Computed values

Q: What does PBE+U give for GdIr4As6 [C2/c]?
A: The volume of the unit cell is 845.7 Å³ and the number of atoms in the cell is 44.

Q: What does MACE-MPA-0 (machine-learned potential) give for InAl5 [C2/m]?
A: The volume of the unit cell (12 atoms) is 217.1 Å³.

Q: What does r²SCAN give for HfZrAl5Si [Pmma]?
A: The volume of the unit cell is 270.9 Å³ and the number of formula units Z is 2.

Q: What does GGA-PBEsol give for YMnFeGe2 [I-4m2]?
A: The volume of the unit cell is 158.2 Å³, the number of atoms in the cell is 10 and the volume per atom is 15.82 Å³.

Task: estimate the r²SCAN+rVV10 result for ScAlCO [R-3m].
Answer: volume of the unit cell (hexagonal axes, Z = 6) 277.2 Å³

Q: What does AM05 give for MgCdSSe [P3m1]?
A: The volume of the unit cell is 103.9 Å³ and the number of atoms in the cell is 4.

Q: What does r²SCAN give for CrBe4C3 [R-3m]?
A: The volume of the unit cell (hexagonal axes, 24 atoms) is 175.7 Å³.

Q: What does r²SCAN give for Ni2MnGa [I4/mmm]?
A: The volume of the unit cell (Z = 2) is 96.40 Å³ and the volume per atom is 12.05 Å³.